Formula; Space group; Case; Method; Remark; Result
Gd2O3; -; (11-20) film, about 7 Å thick, with La for the outermost Gd; HISS; -; maximum spin magnetic moment on a single atom 6.918 μB
monoclinic LiFeAl2O6(010); C2/m; 16.8 Å film; r²SCAN; not the ground state; maximum spin magnetic moment on a single atom 2.561 μB
trigonal CsMnInCl6(11-20); P312; 6.5 Å film; vdW-DF2; -; maximum spin magnetic moment on a single atom 4.368 μB
monoclinic SrTiF5; C2/c; -; r2SCAN+rVV10; -; maximum spin magnetic moment on a single atom 0.757 μB
trigonal HfFe5S6; P-31m; -; HSE06; not the ground state; maximum spin magnetic moment on a single atom 3.071 μB
trigonal Cd2NiO3; P-3m1; spins tetrahedral; GGA-PBEsol; -; "maximum spin magnetic moment on a single atom 1.483 μB; energy relative to the FM-initialized state 16.55 meV per Ni atom"
rhombohedral LiNdSe2; R-3m; -; B3PW91; -; maximum spin magnetic moment on a single atom 2.862 μB
trigonal Eu2H3Cl; P-3m1; +1.6% biaxial strain in the (0001) plane; HISS; -; "maximum spin magnetic moment on a single atom 6.828 μB; strain-induced change in total energy 2.776 meV atom⁻¹; mean in-plane stress (negative in compression) 1.649 GPa"
monoclinic Ba2CoSi2O7; -; -; r²SCAN; -; maximum spin magnetic moment on a single atom 2.549 μB
Ti2VSn2S10; C2/m; sheet, 1 layer; HSEsol; -; maximum spin magnetic moment on a single atom 1.068 μB